Computed values

AlCa3Sb3 (space group Pnma, #62); r2SCAN with the gap of HSE06, with independent particles; optical constant k of the film at 365 nm: 2.51; n_film(365 nm): 3.64
Sc4Te4Se (space group C2/m, #12); r2SCAN+rVV10, with independent particles; optical constant k of the film at 365 nm: 1.43; n_film(365 nm): 2.82
InHgLu (space group P63mc, #186); r2SCAN, with independent particles; optical constant k of the film at 365 nm: 3.47; n_film(365 nm): 2.68
Pt7Cu5 (space group C2/m); r2SCAN+rVV10, with independent particles; optical constant k of the film at 365 nm: 2.81; n_film(365 nm): 1.61
BiGa2Sb2 (space group Cmc21, #36); r2SCAN with the gap of HSE06, with independent particles; optical constant k of the film at 365 nm: 2.35; n_film(365 nm): 3.61
FeMn2B2 (space group P4/mbm, #127); r2SCAN, with independent particles; optical constant k of the film at 365 nm: 2.57; n_film(365 nm): 2.45